First-principles data

formula; method; remark; result
orthorhombic BaPbO₃ (001) on top of cubic BaSnO₃ (110); r²SCAN+rVV10 with HSE06 band edges; -; "VBM of the film relative to the substrate 0.439 eV; CBM of the film relative to the substrate -1.63 eV"
X₁-La₂SiO₅ (010) on top of orthorhombic GeS (100); r²SCAN+rVV10 with HSE06 band edges; -; "VBM of the film relative to the substrate -2.42 eV; CBM of the film relative to the substrate 2.13 eV"
cubic CrN (100) on top of cubic RbMnF₃ (100); r²SCAN+rVV10 with HSE06 band edges; -; "VBM of the film relative to the substrate 2.32 eV; CBM of the film relative to the substrate -1.55 eV"
trigonal SrMg₂Sb₂ (0001) on top of tetragonal PbClF (001); r²SCAN+rVV10 with HSE06 band edges; -; VBM of the film relative to the substrate 3.72 eV
cubic La₂Hf₂O₇ (110) on top of cubic TiNiSn (110); r²SCAN+rVV10 with HSE06 band edges; -; "VBM of the film relative to the substrate -2.90 eV; CBM of the film relative to the substrate 2.41 eV"
R-3m Ca2PI(10-14) on P63cm GdInO3(10-10); r²SCAN+rVV10 with HSE06 band edges; 4f levels left out; "VBM of the film relative to the substrate 2.49 eV; CBM of the film relative to the substrate 1.28 eV"
perovskite LaLuO₃ (100) on top of orthorhombic LaYO₃ (100); r²SCAN+rVV10 with HSE06 band edges; -; "VBM of the film relative to the substrate -0.0379 eV; CBM of the film relative to the substrate 0.162 eV"
tetragonal ZnSiAs₂ (110) on top of tetragonal CuInS₂ (110); r²SCAN+rVV10 with HSE06 band edges; not checked against measurements; "VBM of the film relative to the substrate 0.52 eV; CBM of the film relative to the substrate 1.02 eV"